{"compound": "ordered Sn₀.₅Si₀.₅O₂", "space_group": "Cmmm", "method": "DFT (PBEsol)", "cell volume V (12 atoms) [Å³]": 119.2}
{"compound": "Na₄PdAu₃", "space_group": "Im3̄m", "method": "r2SCAN meta-GGA", "cell volume V (16 atoms) [Å³]": 316.8}
{"compound": "Sn₆TeSe₃S₄", "space_group": "P1", "method": "PET-OMat-S (machine-learned potential)", "cell volume V (14 atoms) [Å³]": 403.1}
{"compound": "ScMoC₂", "space_group": "P6₃/mmc", "method": "SG4", "cell volume V (8 atoms) [Å³]": 86.66}
{"compound": "MgW₂O₆", "space_group": "P3̄1m", "method": "r2SCAN meta-GGA", "cell volume V [Å³]": 100.3, "number of formula units Z": 1}
{"compound": "Ni4Ga2Ge5", "space_group": "R-3m", "method": "r2SCAN meta-GGA", "cell volume V (hexagonal axes, 33 atoms) [Å³]": 480.5, "volume per atom [Å³]": 14.56}
{"compound": "Ni₁₂AlSb₃", "space_group": "P4/mmm", "method": "HSE06 hybrid DFT", "cell volume V (Z = 1) [Å³]": 193.1}
{"compound": "GaSb2P2As", "space_group": "P3m1", "method": "PET-OMAD-S (machine-learned potential)", "remark": "doubtful: it relaxed to a cell whose proportions differ from the given one's by over 8%", "cell volume V (Z = 1) [Å³]": 169.9, "volume per atom [Å³]": 28.32}
{"compound": "HfMoS₄", "space_group": "P4̄m2", "method": "DFT (PBE)", "cell volume V (Z = 1) [Å³]": 114.1}
{"compound": "Ga₂GeTe₄", "space_group": "C2/m", "method": "DFT-LDA", "cell volume V (Z = 2) [Å³]": 375.2, "volume per atom [Å³]": 26.80}
{"compound": "KFeO₂", "space_group": "I4̄2d", "method": "DFT (PBE)", "cell volume V (16 atoms) [Å³]": 257.6}
{"compound": "ordered Cs₀.₅Rb₀.₅Te", "space_group": "Pmc2₁", "method": "PET-OMAD-S+D3(BJ) (machine-learned potential)", "cell volume V [Å³]": 293.9, "number of atoms in the cell": 8, "volume per atom [Å³]": 36.74}